First-principles data

| Crystal | Space group | System | Method | Remark | Result |
|---|---|---|---|---|---|
| a-Si-O-N (N/(N+O) = 0.73) | - | - | r²SCAN+rVV10 | a learned potential made the glass | isochoric specific heat capacity from harmonic phonons at 500 K 0.958 kJ/(kg K); isochoric specific heat capacity from harmonic phonons at 600 K 1.03 kJ/(kg K) |
| PuNi3-type YNi3 | - | (10-11)-oriented surface | r2SCAN meta-GGA | - | surface energy 1.85 J/m² |
| Zr2Pd9Cu | P4/mmm | Y substituting for Zr, 1 in 4 | r2SCAN meta-GGA | - | DOS within ~0.4 eV of E_F 0.651 states/eV per atom |
| Ga3BN3P | P3m1, No. 156 | - | PBEsol+D3(BJ)-ATM | without LO-TO splitting | top zone-centre optical mode 921 cm^-1 |